First-principles data

## CsNH2SO3 (P21/c)
DFT-r2SCAN results
electron DOS effective mass: 0.49 m_e
effective conduction band density of states (300 K): 8.6e+18 per cm³
energy distance from the lowest conduction band to the next: 1.34 eV
hole effective mass m_p*: 9.7 m_e
hole DOS mass m_dh: 8.7 m_e
effective valence band density of states (300 K): 6.5e+20 per cm³

## CuCr2O4 (I41/amd), (101) surface, terminated by Cr over Cu, from the bulk band edges
DFT-r2SCAN results
E_vac − E_VBM: 2.63 eV

## film of AlGaAs2(100) [zincblende (110)] on SrF2(110)
r2SCAN+rVV10 with HSE06 band edges results
ΔE_v (AlGaAs2 relative to SrF2): 6.09 eV
ΔE_c (AlGaAs2 relative to SrF2): -1.23 eV

## Ba2Zr3O8 (C2/m)
DFT-r2SCAN results
1D u_rms(Ba) at 298 K: 0.088 Å
1D u_rms(Zr) at 298 K: 0.075 Å
1D u_rms(O) at 298 K: 0.090 Å

## Ru2FeGa (Fm-3m)
DFT-r2SCAN results
Ru-4d N(E_F) per eV per Ru atom: 1.01
Fe-3d N(E_F) per eV per Fe atom: 0.33
Ga-4s N(E_F) per eV per Ga atom: 0.030
Ga-4p N(E_F) per eV per Ga atom: 0.11

## ZrPd5Ga (P4/mmm), uniaxially strained by -1% along [001]
DFT (LDA) results
calculated energy gap: 0.00 eV

## SrRuCoAs2 (I-4m2)
HSE12+SOC results
calculated energy gap: 0.00 eV

## Rb2LiVCl6 (C2/m)
r2SCAN+U results
Curie–Weiss temperature: 1.4 K

## ScCr6Si6 (P6/mmm)
DFT-r2SCAN results
Sc-3d N(E_F) per eV per Sc atom: 0.43
Cr-3d N(E_F) per eV per Cr atom: 0.91
Si-3p N(E_F) per eV per Si atom: 0.10

## cubic GaAs, (Cu_Ga–v_As) defect complex
DFT-r2SCAN results
remark: the host may rearrange around Cu_Ga–v_As(-3)
metastable triple acceptor level (-2/-3) above E_v: 1.05 eV

## YGa3 (R-3m)
DFT-r2SCAN results
Y-4d N(E_F) per eV per Y atom: 0.33
Ga-4s N(E_F) per eV per Ga atom: 0.062
Ga-4p N(E_F) per eV per Ga atom: 0.17

## BaFe2Al3 (Cmcm)
DFT-r2SCAN results
mass density: 4.68 g/cc